Simulation summary

Ag2ScBO4 in I-4 by DFT-PBEsol → volume of the unit cell (Z = 2) 190.0 Å³
CdInSnMoO6 in R3 by r2SCAN+U → unit cell volume (hexagonal axes) 375.0 Å³, number of formula units Z 3
Mg5PdIn2Ga2 in P4/mbm by DFT-r2SCAN → unit-cell volume 414.2 Å³, number of atoms in the cell 20
NdMn2Ge2 in I4/mmm by DFT-r2SCAN → cell volume V 190.1 Å³, number of atoms in the cell 10
HZO in R-3m by rSCAN → conventional cell volume (hexagonal axes) 387.9 Å³, number of atoms in the cell 36
BaMnFeAs2 in I-4m2 by PET-OMat-S (machine-learned potential) (remark: doubtful: it relaxed to a cell whose proportions differ from the given one's by over 8%) → unit cell volume (10 atoms) 208.9 Å³
Ti2GeO6 in Pbcn by DFT-r2SCAN → unit cell volume (Z = 4) 354.6 Å³, volume per atom 9.850 Å³
NpSbTe in P4/nmm by PET-OMat-S (machine-learned potential) → unit cell volume 170.3 Å³, number of atoms in the cell 6
Sc6Pt2In in Immm by DFT-r2SCAN → cell volume V (Z = 4) 785.9 Å³, volume per atom 21.83 Å³
LiAuCuTl in F-43m by PET-OMat-S (machine-learned potential) → conventional cell volume 269.6 Å³, number of atoms in the cell 16
MnGa7(BF4)8 in P1 by DFT-r2SCAN → unit cell volume (Z = 1) 694.1 Å³
MgCdTa2Cu8 in P-4m2 by DFT-r2SCAN → cell volume V (12 atoms) 163.5 Å³